Simulation summary

Calculations on Fe8ScY3 (space group R3m, no. 160) with r2SCAN + SOC yield a m_orb(Sc) for M ∥ a of -0.003 μ_B.